First-principles data

formula, space group, theory, result
Na4TeO5, I4, MACE-MPA-0 (machine-learned potential), volume of the conventional unit cell 276.9 Å³; number of formula units Z 2
CrFeK4O8, #11, r²SCAN+U, unit cell volume (28 atoms) 458.4 Å³; volume per atom 16.37 Å³
RuNbSc, #47, DFT-PBEsol, unit-cell volume (12 atoms) 200.5 Å³
Sn4NiLi4O12, #4, DFT-r2SCAN, unit cell volume 457.4 Å³; number of formula units Z 2
tantalum, #139, DFT-PBE, conventional cell volume (2 atoms) 37.27 Å³
In4Sb4SeS3, #8, rev-vdW-DF2, unit cell volume 749.8 Å³; number of atoms in the cell 24
NiCoSi2, #26, MACE-MPA-0 (machine-learned potential), volume of the conventional unit cell (Z = 2) 94.87 Å³; volume per atom 11.86 Å³
Zn3Cd2O5, #119, DFT-PBE, cell volume V (20 atoms) 282.4 Å³; volume per atom 14.12 Å³
Mn2VS4, Cmmm, r²SCAN+rVV10, unit-cell volume (14 atoms) 247.0 Å³
Ga3In2AlAs6, #8, MACE-MPA-0 (machine-learned potential), cell volume V 615.4 Å³; number of atoms in the cell 24
Bi4LaK5Te10, #88, r²SCAN+rVV10, unit cell volume 5835 Å³; number of atoms in the cell 160
Al2CuNiRu, #107, SevenNet-l3i5 (machine-learned potential), conventional cell volume 126.3 Å³; number of formula units Z 2; volume per atom 12.63 Å³
Mo3WS12, Cm, rev-vdW-DF2, volume of the conventional unit cell 756.9 Å³; number of formula units Z 2
CsDyMg2S4, R-3m, r²SCAN+rVV10, volume of the unit cell (hexagonal axes) 564.7 Å³; number of formula units Z 3; volume per atom 23.53 Å³
yttrium monocarbide, #63, MACE-MPA-0 (machine-learned potential), conventional cell volume 129.3 Å³; number of formula units Z 4; volume per atom 16.16 Å³
La2CrRuO6, P21/c, DFT-r2SCAN, volume of the unit cell (Z = 2) 243.6 Å³
HfTa3C2, P-3m1, DFT-r2SCAN, unit-cell volume 85.26 Å³; number of atoms in the cell 6; volume per atom 14.21 Å³
ZnAuAgSiTe4, #82, DFT-r2SCAN, unit cell volume 474.5 Å³; number of atoms in the cell 16
lithium metagermanate, #36, DFT-r2SCAN, volume of the conventional unit cell 253.4 Å³; number of atoms in the cell 24
TiTaRe2, Pmmm, PET-OMAD-S (machine-learned potential), unit cell volume 61.30 Å³; number of atoms in the cell 4; volume per atom 15.33 Å³
AlRb3Cl6, #225, r²SCAN+rVV10, unit cell volume 1206 Å³; number of formula units Z 4; volume per atom 30.16 Å³
Au2B, #194, DFT (LDA), unit cell volume (6 atoms) 83.61 Å³
Rh2NbGa, Fm-3m, DFT-r2SCAN, unit cell volume 239.2 Å³; number of atoms in the cell 16; volume per atom 14.95 Å³
CdInAgSiSe4, #82, vdW-DF3-opt1, cell volume V 453.0 Å³; number of atoms in the cell 16; volume per atom 28.31 Å³
GaYCa, #62, DFT-r2SCAN, unit cell volume (12 atoms) 323.9 Å³
bromine trifluoride, #36, r²SCAN+D3(BJ), volume of the unit cell 251.2 Å³; number of atoms in the cell 16
AlSc2YN4, #47, r²SCAN+SOC, unit cell volume 91.98 Å³; number of atoms in the cell 8
Pb3SiGe4, #38, PET-MAD-S 1.6 (machine-learned potential), cell volume 466.9 Å³; number of formula units Z 2; volume per atom 29.18 Å³
AgGaS2, Pna21, HSE06+D3, cell volume (Z = 4) 334.9 Å³
Bi2BaO4, #166, rVV10, volume of the unit cell (hexagonal axes) 439.2 Å³; number of formula units Z 3
CaOCl, C2/m, rVV10, cell volume V (12 atoms) 234.4 Å³
delta-tungsten mononitride, #187, HSE03, unit cell volume 20.11 Å³; number of formula units Z 1